First-principles data

HSE06 + spin-orbit coupling gives hexagonal In2SrN2 (space group P6_3/mmc, no. 194) a Seebeck tensor component Saa at 600 K without doping of -840 uV/K, a Seebeck tensor component Saa at 900 K without doping of -572 uV/K and a Seebeck tensor component Scc at 600 K without doping of -181 uV/K.
r2SCAN meta-GGA predicts that cubic ordered Hf0.5Zr0.5Ta2 (space group F-43m, no. 216) has an unscreened free-carrier plasma energy ħω_p of 4.15 eV, a lowest plasmon energy of 19.57 eV, a solar absorptance at zero transmittance of 39 %, a daylight transmission at 10 nm thickness of 16 % and a mean imaginary dielectric constant ε₂ due to interband transitions at wavelengths of 800 to 2500 nm of 31.
r²SCAN with HSE06 band edges gives a copper-on-magnesium antisite in tetragonal AlMg2CuSe4 (space group I-42m, no. 121) (at the allowed chemical potentials that minimize its formation energy) (remark: further charges may be stable) a formation energy (charge 0, Fermi level at VBM) of 0.30 eV and a formation energy (charge -1, Fermi level at VBM) of 1.46 eV.
PET-OMAD-S (machine-learned potential) gives Zr3Co (space group Cmcm) (+2.25% shear strain between [010] and [001]) (remark: without LO-TO splitting) a highest optical phonon frequency at Γ of 212 1/cm.